Simulation summary

Al1 In3 N4 in P3m1, No. 156
functional: PBEsol
cell volume V: 113.1 Å³
number of formula units Z: 1

hexagonal close-packed Ar
functional: HSE06+D3
remark: doubtful: two programs disagree under rVV10
cell volume V (2 atoms): 87.18 Å³
volume per atom: 43.59 Å³

Br1 I1 Zr1 in P-6m2, No. 187
functional: r2SCAN+rVV10
cell volume V: 167.8 Å³
number of atoms in the cell: 6
volume per atom: 27.97 Å³

MgCdSi2P4 in I-4
functional: MS-B86bl
cell volume V: 340.9 Å³
number of formula units Z: 2

Ag1 Pt3 in Cmmm, No. 65
functional: r2SCAN
cell volume V: 124.8 Å³
number of atoms in the cell: 8
volume per atom: 15.60 Å³

Ge1 S1 Se1 in I212121, No. 24
functional: HSE06
cell volume V: 320.0 Å³
number of formula units Z: 4
volume per atom: 26.67 Å³

Se2 Sn7 Te5 in C2/m, No. 12
functional: MACE-MPA-0 (machine-learned potential)
cell volume V (28 atoms): 874.6 Å³

Zr4GeTe5 in C2/m
functional: r2SCAN+rVV10
cell volume V (20 atoms): 547.6 Å³

Al1 As5 In4 in R3m, No. 160
functional: HSE06
cell volume V (hexagonal axes, 30 atoms): 819.7 Å³
volume per atom: 27.32 Å³

NiIr in P4/mmm
functional: PBE
cell volume V: 25.51 Å³
number of atoms in the cell: 2

Al5 Ni1 in I4/mcm, No. 140
functional: r2SCAN
cell volume V: 371.3 Å³
number of atoms in the cell: 24

KLi2F3 in Immm
functional: HSE06
cell volume V (12 atoms): 139.6 Å³

K4W3O10 in I4/mmm
functional: r2SCAN
cell volume V (34 atoms): 447.8 Å³

Cs1 Na2 Se4 Ta1 in I-42m, No. 121
functional: PBEsol
cell volume V: 517.0 Å³
number of formula units Z: 2

In2 S2 Se3 in Cm, No. 8
functional: MACE-MPA-0+D3(BJ) (machine-learned potential)
cell volume V: 358.4 Å³
number of atoms in the cell: 14

Hf1 Sb1 Se6 Si1 in C2/m, No. 12
functional: r2SCAN+rVV10
cell volume V: 968.8 Å³
number of atoms in the cell: 36

ScTaS4 in P2/c
functional: r2SCAN+rVV10
cell volume V (Z = 2): 251.3 Å³

rutile-type ZrO2
functional: PET-MAD-S 1.6 (machine-learned potential)
cell volume V: 77.16 Å³
number of atoms in the cell: 6

C1 Ge2 in P-3m1, No. 164
functional: PBE
cell volume V: 106.6 Å³
number of atoms in the cell: 6

Ag2PdCl4 in Cmce
functional: r2SCAN
cell volume V (Z = 4): 661.4 Å³
volume per atom: 23.62 Å³

Mg2 O8 Ti3 in P31c, No. 159
functional: r2SCAN+rVV10
cell volume V (Z = 2): 281.8 Å³

Heusler Co2TiSn
functional: r2SCAN
cell volume V: 222.1 Å³
number of formula units Z: 4

Zr3Ni4As4 in Pm
functional: r2SCAN
cell volume V (11 atoms): 177.4 Å³

Ba2 H1 Pd10 in Cmm2, No. 35
functional: r2SCAN
cell volume V (Z = 2): 472.2 Å³